Compound, Symmetry, System, Functional, Result
Ag2AuZn, P4/mmm, using the AuCu2Zn cell parameters, r²SCAN, average nearest-neighbor distance 2.670 Å; average nearest-neighbor distance at the 12-coordinate Ag site 2.675 Å
Ge4LaSc2, Immm, -, r²SCAN, real part of the dielectric constant at a wavelength of 633 nm 3.2; imaginary relative permittivity (2nk) at 633 nm 17
Fe5MnPt2, P-4m2, -, r²SCAN, enthalpy of formation -0.2 eV/atom
AgSb4Te7, P-3m1, -, r2SCAN+rVV10, ρ × λ (worst axis) 83.4 ×10⁻¹⁶ Ω m²
monoclinic HfO2, -, "interstitial As diffusion, q = +3", HSE06, migration barrier Em in the [1 0 1] direction 3.38 eV
AgCu3Sb4Sr2, P-4m2, -, r²SCAN, Fermi-level density of states g(EF) in the presence of SOC 0.32 per eV per atom
HfMg14Sn, Amm2, -, r²SCAN, Hf 5d electron count per atom (filled states) 3.8; band center ε_5d − EF of occupied Hf states -1.46 eV; Sn 5s electron count per atom (filled states) 1.7; band center ε_5s − EF of occupied Sn states -7.82 eV; Sn 5p electron count per atom (filled states) 3.9; band center ε_5p − EF of occupied Sn states -3.12 eV
Ag2BaS3SeSn, P1, -, r²SCAN, band gap Eg neglecting spin-orbit coupling (r2SCAN) 0.68 eV
B2C2Mg, Pbcn, -, HSE06, calculated electronic band gap 1.7 eV
Ba2BiInS5(100) surface, Cmc2_1, Ba2BiInS5 termination above Ba2BiInS5, r2SCAN+rVV10, out-of-plane displacement of outer bismuth atoms (positive away from the slab centre) -0.23 Å; out-of-plane displacement of outer barium atoms (positive away from the slab centre) -0.13 Å; out-of-plane displacement of outer indium atoms (positive away from the slab centre) -0.32 Å
Tl2CuAsCl6, Fm-3m, -, r2SCAN shifted to the HSE06 gap, "absorption coefficient at 589 nm from direct transitions 0.00 per μm; ideal solar cell efficiency η (thickness L = 0.5 μm, direct absorption) 3.9 %"
Li14Nb14O42Zn, R3, spin-unpolarized, r²SCAN, cell volume per atom 11 A^3/atom